First-principles data

According to DFT (r2SCAN), the Ir-Ga compound IrGa3 (Cmcm) has a total DOS at the Fermi energy calculated with SOC of 0.31 per eV per atom.
At the r2SCAN+rVV10 level, MgZnTeSe (R3m) shows a ∂Eg/∂p of 85.1 meV/GPa, a calculated bandgap volume deformation potential αV of -4.31 eV, a calculated V(∂Eg^dir/∂V) of -4.31 eV and a bulk modulus (K) of 50.6 GPa.